With DFT-PBEsol, we obtain for HgTlGaSnBr4 in Cm a unit cell volume of 482.5 Å³ and a number of atoms in the cell of 16.
With DFT-PBE, we obtain for cubic calcium titanate in Pm3̄m, cubic a cell volume V (5 atoms) of 58.40 Å³ and a volume per atom of 11.68 Å³.
With r2SCAN0+SOC, we obtain for RbNaBr₂ in R3̄m, rhombohedral a unit-cell volume (hexagonal axes) of 396.6 Å³ and a number of formula units Z of 3.
Calculations on Zn5S4Se in I-4m2 with PBEsol+D3(BJ) yield a unit cell volume of 393.7 Å³ and a number of formula units Z of 2.
With DFT-PBEsol, we obtain for Ag₂Co₃ in I4/mmm, tetragonal a cell volume (10 atoms) of 129.6 Å³.
With PET-OMAD-S (machine-learned potential), we obtain for InAlPSb in P2₁/m, monoclinic a volume of the conventional unit cell of 179.5 Å³, a number of formula units Z of 2 and a volume per atom of 22.44 Å³.
With DFT-r2SCAN, we obtain for Cu₂MgGeSe₄ in I4̄2m, tetragonal a volume of the conventional unit cell (16 atoms) of 361.9 Å³.
With DFT-r2SCAN, we obtain for HfBi in P2₁3, cubic a unit cell volume of 191.0 Å³ and a number of atoms in the cell of 8.
Calculations on FeReO₅ in Cc, monoclinic with r2SCAN+U+rVV10 yield a conventional cell volume (Z = 4) of 416.9 Å³.
With MACE-MPA-0+D3(BJ) (machine-learned potential), we obtain for AsH in Cm a cell volume V (Z = 4) of 136.9 Å³.
Calculations on Ti5BeTe2 in I4/mcm with DFT-r2SCAN yield a cell volume of 540.5 Å³ and a number of formula units Z of 4.
With DFT-r2SCAN, we obtain for FeCo₃ in P2₁/m, monoclinic a unit cell volume of 89.44 Å³, a number of formula units Z of 2 and a volume per atom of 11.18 Å³.
Calculations on ThPa₂Hf₂P₅ in P6₃/mmc, hexagonal with DFT-r2SCAN yield a unit-cell volume (20 atoms) of 421.0 Å³ and a volume per atom of 21.05 Å³.
Calculations on GaAlAsSb in P3m1 with DFT-PBE yield a cell volume of 107.5 Å³ and a number of atoms in the cell of 4.
With rVV10, we obtain for SbNSe in P21/c a volume of the unit cell of 381.0 Å³ and a number of atoms in the cell of 12.
With HSE06+D3, we obtain for SrLaAsTe in R3m a unit cell volume (hexagonal axes, Z = 3) of 378.5 Å³.